Calculated properties

We ran r²SCAN on La₄Zn₂O(001) surface (I4/mmm) (remark: on (001), C next to La, H to La and Zn) and found that its dissociation barrier of adsorbed CH₄ (r2SCAN) is 1.16 eV, its DFT-r2SCAN reaction barrier for CH₄ dissociation starting from the free molecule and clean surface is 0.996 eV, its r2SCAN energy of CH₄ fragments coadsorbed on neighboring sites is 0.08 eV and its TS energy for CH₄ bond scission calculated with the r2SCAN meta-GGA is 1.00 eV. When BaAgNiF₆ (C2) is calculated with r²SCAN+U shifted to the HSE06 gap, the refractive index in the long-wavelength limit is 1.58, the high-frequency dielectric constant ε∞ is 2.49, the index of refraction at 589 nm is 1.64, the Δn (long-wavelength limit) is 0.152, the birefringence at a wavelength of 589 nm is 0.221 and the direct absorption edge (α = 1 μm⁻¹) is 2.49 eV. We ran HSE on Cs₃ZrF₇ (Cm) and found that its calculated direct gap Eg^dir is 7.73 eV and its calculated SOC-corrected band gap is 7.65 eV. When Ce₂Cu₂Cd (C2/m) is calculated with r²SCAN, the Cd 4d electron count per atom (filled states) is 9.9 and the occupied Cd 4d band centre relative to EF is -8.87 eV.